neodymium monotelluride (NdTe) (#225) / r²SCAN+rVV10 / formation energy: -1.69 eV per atom [lab value: formation enthalpy -72 kcal/mol, or -1.56 eV/atom (298 K)]
Pt₂CuAu₈ (#12) / r²SCAN / permittivity at 633 nm (ε1): -8.0 / permittivity at 633 nm (ε2): 15
HfZrTi₂Se₂Te₆ (#6), superlattice with 2/2 periodicity / rev-vdW-DF2 / volume: 27.0 Å³ per atom
celestite (strontium sulfate), Na_Sr / r²SCAN with HSE06 band edges / transition level above valence band (0/-1): 0.14 eV / transition level below conduction band (0/-1): 7.95 eV
Ir₂Sn₂SeS (#7), superlattice with 2/2 periodicity / M08-HX / calculated band gap: 3.14 eV
InGaSnO₅ (#10) / HSE / volume: 12.8 Å³ per atom
C₁₅H₁₂N₄OS (#2) / r²SCAN+rVV10 / electron density of states mass: 4.3 m_e / effective density of conduction states at 300 K: 2.2e+20 per cm³ / distance to the next conduction band: 0.02 eV / hole mass: 6.9 m_e / hole density of states mass: 8.2 m_e / effective density of valence states at 300 K: 5.9e+20 per cm³
NbCoRu₂ (#123) / r²SCAN / Curie Weiss temperature: -50 K / magnon bandwidth: 265 meV